Computed values

* tetragonal ZnSr3 [#123]: DFT (LDA) (remark: doubtful: it includes the strain energy of another functional's geometry) ΔEf 0.10 eV/atom
* Ba3SeS2 [P-3m1]: r2SCAN+rVV10 ΔEf -2.43 eV/atom